compound, space group, case, functional, remark, result, measured
tetragonal BeZnSe2(100) surface, "P-4m2, tetragonal", "BeSe termination above ZnSe, from the bulk band edges", HSE06, -, surface ionisation energy 6.37 eV, -
Hf2GaSb3, P-4m2, at 6 GPa, HSE06, -, N(E) within ~0.2 eV of EF 0.259 states/eV per atom, -
θ-Ga2Cu, "P4/mmm, tetragonal", -, r²SCAN, -, enthalpy of formation -0.08 eV/atom, -
rhombohedral HoRbS2, "R-3m, rhombohedral", -, r2SCAN+rVV10 shifted to the HSE06 gap, -, RI (long-wavelength limit) 2.14; high-frequency dielectric constant 4.60; n(589 nm) 2.24; long-wavelength Δn 0.081; double refraction for 589 nm light 0.102; reciprocal dispersive power 16, -
Pm-3m Cu3Au(110) on Fm-3m CeO2(110), -, -, r2SCAN+rVV10, -, shortest interfacial contact distance 1.93 Å; interface dipole 1.05 eV, -
monoclinic TaSrF7, "P21/m, monoclinic", -, r²SCAN, -, density ρ 5.66 g/cm³; decomposition energy ΔEd (compound minus competing phases) -102 meV per atom; cohesion energy 5.60 eV/atom, -
orthorhombic HoTeO3Cl, "Pnma, orthorhombic", -, r²SCAN, -, energy separation between the two highest valence bands 0.00 eV, -
monoclinic PtNi2S6, "C2/m, monoclinic", -, r2SCAN+rVV10 shifted to the HSE06 gap, -, "RI (long-wavelength limit) 4.14; high-frequency dielectric constant 17.1; n(589 nm) 4.20; long-wavelength Δn 0.899; double refraction for 589 nm light 1.771; E_onset (direct absorption, α = 1/μm) 0.90 eV", -
FeVS4, I-4, -, r²SCAN, -, energy of antiparallel relative to parallel spins with identical cell and atomic positions -91.8 meV per magnetic atom; change in E_AFM − EFM per 1% volume expansion 0.60 meV per magnetic atom; excess volume ΔV/V of the FM configuration over the antiparallel configuration 0.41 %; ratio of local moment magnitudes in the ferromagnetic state to those in the antiferromagnetic state 1.12, -
SrIn2Bi2, Cmcm, -, r2SCAN+rVV10, -, unscreened Drude ħω_p 4.63 eV; smallest eigenvalue of the unscreened plasma frequency tensor 1.57 eV; lowest plasmon energy ħω_pl 12.18 eV; solar absorptivity of the opaque material 32 %; daylight transmittance of a 10 nm film 17 %; hyperbolic window width 0.00 eV, -
monoclinic Ge5Te6, "C2/c, monoclinic", non-spin-polarized, r²SCAN, -, density ρ 5.34 g/cm³; cohesion energy 3.01 eV/atom, -
hexagonal AlSc2N, "P63/mmc, hexagonal", "In_Al, 1 out of 8", r²SCAN, -, substitution energy E_sub -0.33 eV, -
Cs2La2HfSe6, C2/m, -, r2SCAN+rVV10 shifted to the HSE06 gap, -, RI (long-wavelength limit) 2.30; high-frequency dielectric constant 5.27; n(589 nm) 2.48; long-wavelength Δn 0.159; double refraction for 589 nm light 0.237; reciprocal dispersive power 8.1, -
monoclinic Ti3Na2O7, "P21/m, monoclinic", -, r2SCAN+U, -, density ρ 3.44 g/cm³; decomposition energy ΔEd (compound minus competing phases) 11 meV per atom, density 3.425 g/cm³ (298 K)
tetragonal Ga2FeMn(111) surface, "I4/mmm, tetragonal", -, r²SCAN, -, work function Φ 4.31 eV, -
TmNi2RuBe2, Cmmm, "(150) surface, no spin", LDA, -, work function Φ 4.16 eV, -
beta-MoGe2, I4/mmm, -, r²SCAN, -, N(E) within ~0.4 eV of EF 0.200 states/eV per atom; Γ-point frequency of the computational cell's topmost phonon branch 263.8 cm⁻¹, -
RaNiO3, P4mm, -, r²SCAN, -, atomic volume 12.7 A^3/atom, -
tetragonal PdMn7N2, "P4/mmm, tetragonal", -, r²SCAN, the magnetic order is undecided, largest atomic magnetic moment 4.26 μB; Js 0.93 T; modulus of the electron spin polarization P(EF) 40 %; min(E_non-FM) − EFM -147 meV per magnetic atom, -
tetragonal SnScY, "P4/nmm, tetragonal", -, r²SCAN, -, principal EFG component Vzz at the Y site -4.07 ×10²¹ V/m²; EFG asymmetry parameter η at the Y site 0.00; principal EFG component Vzz at the Sc site -1.96 ×10²¹ V/m²; EFG asymmetry parameter η at the Sc site 0.00; magnitude of e²qQ/h at the Sc site 10.4 MHz; highest NQR transition frequency for Sc 2.23 MHz, -
TbCo9Si4, I4/mcm, -, r²SCAN, -, hyperbolic window width 0.00 eV; mean interband ε″ (800–2500 nm) 47, -
breyite (CaSiO3), P-1, -, r²SCAN, -, static dielectric constant ε0 8.6, "static permittivity 6 (wollastonite, at 10 kHz)"
orthorhombic TiMoZrHfO8, "P222, orthorhombic", under uniaxial strain of +0.8% in the [010] direction, GGA-PBEsol, -, "maximum site-projected spin moment 1.102 μB; energy difference ΔE with respect to the unstrained lattice 0.612 meV per atom; σ (uniaxial, tension positive) 2.293 GPa", -
tetragonal CrAlNiO4, "P41, tetragonal", -, r2SCAN+U, -, conduction-band effective mass 10.00 m₀, -